First-principles data

Calculations on Y₃PdPt₂InSn₂ in Amm2 with r²SCAN yield a tin 5p density of states at the Fermi energy per eV per tin atom of 0.29.